hexagonal InZn₂Pt [P6₃/mmc] by r2SCAN meta-GGA → colour parameter L* 80, CIELAB a* (+ red, − green) -1, CIELAB yellow-blue coordinate b* -5, CIE 1976 a,b chroma 5